DFT results

r2SCAN meta-GGA predicts that SnNiCe (space group P63/mmc, hexagonal) has an E_above_hull of 80 meV per atom, an atomisation energy per atom of 4.53 eV atom⁻¹, a DOS at EF of 1.12 per eV per atom, an unrenormalised electronic heat capacity coefficient of 7.95 mJ/(mol K²), a density ρ of 7.80 g/cc and an energy of formation including the spin-orbit interaction of -0.575 eV atom⁻¹. When SnNiCe (Pnma) is measured, the Sommerfeld coefficient is 201 mJ/(mol K²) (extrapolated to 0 K from data above 7 K, before gap opens, specific heat).
r2SCAN meta-GGA predicts that InAg2Ba5 (space group I4/mcm, tetragonal) has an E_above_hull of 10 meV per atom, an atomisation energy per atom of 2.59 eV atom⁻¹, a DOS at EF of 0.80 per eV per atom, an unrenormalised electronic heat capacity coefficient of 15.12 mJ/(mol K²) and a density ρ of 5.01 g/cc.
r2SCAN meta-GGA gives Mg3RhAg2 (space group P4/mmm) an E_above_hull of 1 meV per atom, an atomisation energy per atom of 3.04 eV atom⁻¹, a DOS at EF of 0.28 per eV per atom, an unrenormalised electronic heat capacity coefficient of 3.96 mJ/(mol K²) and a density ρ of 6.41 g/cc.
r2SCAN meta-GGA gives Zn4IrRh3 (space group P4/mmm, tetragonal) an E_above_hull of 24 meV per atom, an atomisation energy per atom of 4.04 eV atom⁻¹, a DOS at EF of 0.55 per eV per atom, an unrenormalised electronic heat capacity coefficient of 10.24 mJ/(mol K²), a density ρ of 11.85 g/cc and an energy of formation including the spin-orbit interaction of -0.365 eV atom⁻¹.